| crystal | space group | case | method | remark | result |
|---|---|---|---|---|---|
| Ag3Mn3VS8 | R-3m | +1.5% biaxial strain in the (0001) plane, other dimensions held | HSE06 hybrid DFT | - | largest local magnetic moment (spin contribution) 4.006 μ_B |
| ZnTi6As2 | P-62m | - | PET-OMat-S (machine-learned potential) | - | atomic volume 16.3 Å^3/atom |
| AuRbTe | Pmma | - | r2SCAN+rVV10 | - | mean on-site force constant Φii of Rb 24 N/m; mean on-site force constant Φii of Au 101 N/m; mean on-site force constant Φii of Te 98 N/m |
| Ca2Pd4GaGe3 | P-4m2 | - | r2SCAN meta-GGA | - | real permittivity ε′ at 633 nm -14; dielectric loss factor ε″ at 633 nm wavelength 12 |
| ZnCuTi | P-6m2 | - | r2SCAN meta-GGA | - | magnitude of the Cu quadrupole coupling constant 11.7 MHz; highest NQR transition frequency for Cu 5.84 MHz; electric field gradient (EFG) Vzz at zinc nuclei 6.42 ×10²¹ V/m²; (Vxx − Vyy)/Vzz at the Zn site 0.00; magnitude of the Zn quadrupole coupling constant 18.9 MHz; highest NQR transition frequency for Zn 5.68 MHz |
| ordered Sr2Si0.5Ge0.5O4 | F222 | - | HISS | - | computed energy gap 6.31 eV |
| LaSiP3 | P21/c | point defect V_Si, optimal growth conditions for forming the defect | r2SCAN with HSE06 band edges | further charges may be stable | defect formation energy ΔHD,q (q = +2, EF = EV) 1.50 eV; defect formation energy ΔHD,q (q = +1, EF = EV) 1.61 eV; defect formation energy ΔHD,q (q = 0, EF = EV) 1.14 eV; defect formation energy ΔHD,q (q = -1, EF = EV) 2.50 eV; defect formation energy ΔHD,q (q = -2, EF = EV) 3.70 eV |
| SnBa3P3 | P21/c | point defect N_P, 4e site at (0.34, 0.03, 0.08), most favorable growth conditions for the defect | r2SCAN+rVV10 with HSE06 band edges | further charges may be stable | defect formation energy ΔHD,q (q = 0, EF = EV) 1.88 eV; defect formation energy ΔHD,q (q = -1, EF = EV) 2.88 eV; defect formation energy ΔHD,q (q = -2, EF = EV) 3.81 eV |